Calculated properties

## In3Ga2Al2P7 (indium gallium aluminum phosphide) in I-4m2
HSE06 results
theoretical minimum direct band gap: 2.104 eV